Task: estimate the r²SCAN with HSE06's shift result for a-Se₀.₇Ge₀.₂₁P₀.₀₉ (remark: a learned potential made the glass; this method failed a lab check: Tauc gap, between like materials).
Answer: theoretical Tauc gap 1.665 eV

Q: What does r²SCAN with HSE06's shift give for a-Hf₀.₃₅Te₀.₆₅Ox (remark: a learned potential made the glass)?
A: The theoretical Tauc gap is 3.621 eV and the refractive index at 633 nm is 2.110.